{"formula": "CuScTe2", "sg": "R3m", "xc": "r2SCAN+rVV10", "electron mass (in the ab plane) [m_e]": 0.51, "electron mass (along c) [m_e]": 1.1}
{"formula": "AgNb3O8", "sg": "Cm", "xc": "DFT-r2SCAN", "electron mass (along b) [m_e]": 0.69, "electron mass (at 12° from c) [m_e]": 1.2, "electron mass (at 12° from the normal to the bc plane) [m_e]": 5.7}
{"formula": "gallium trifluoride", "sg": "Cmcm", "xc": "DFT-r2SCAN", "electron mass (along a) [m_e]": 0.50, "electron mass (along c) [m_e]": 0.52, "electron mass (along b) [m_e]": 0.53}
{"formula": "titanic chloride", "sg": "P21/c", "xc": "r2SCAN+rVV10", "electron mass (along b) [m_e]": 12, "electron mass (at 4° from the normal to the bc plane) [m_e]": 14, "electron mass (at 4° from c) [m_e]": 46}
{"formula": "AcFePtO6", "sg": "P312", "xc": "r2SCAN+U", "electron mass (in the ab plane) [m_e]": 23}
{"formula": "C22H24O8", "sg": "P-1", "xc": "r2SCAN+rVV10", "electron mass (at 3° from b) [m_e]": 2.4, "electron mass (at 15° from the normal to the bc plane) [m_e]": 13, "electron mass (at 9° from the normal to the ab plane) [m_e]": 25}
{"formula": "CuZnBr3", "sg": "C2/m", "xc": "r2SCAN+rVV10", "electron mass (along b) [m_e]": 0.27, "electron mass (at 5° from [101]) [m_e]": 0.32, "electron mass (at 17° from [10−1]) [m_e]": 0.40}
{"formula": "tetraphosphorus heptaoxide", "sg": "P21/c", "xc": "r2SCAN+rVV10", "electron mass (along b) [m_e]": 1.1, "electron mass (at 7° from the normal to the bc plane) [m_e]": 2.1, "electron mass (at 7° from c) [m_e]": 4.4}
{"formula": "Ca2SiO3Cl2", "sg": "I4/m", "xc": "DFT-r2SCAN", "electron mass (in the ab plane) [m_e]": 0.52, "electron mass (along c) [m_e]": 0.48}
{"formula": "CmSF", "sg": "P4/nmm", "xc": "DFT-r2SCAN", "electron mass (in the ab plane) [m_e]": 0.38, "electron mass (along c) [m_e]": 1.1}
{"formula": "CuZnP2O7", "sg": "P-1", "xc": "DFT-r2SCAN", "electron mass (at 8° from [110]) [m_e]": 10, "electron mass (at 10° from [1−10]) [m_e]": 15}
{"formula": "rubidium iodate", "sg": "R3m", "xc": "DFT-r2SCAN", "electron mass (in the ab plane) [m_e]": 0.59, "electron mass (along c) [m_e]": 0.58}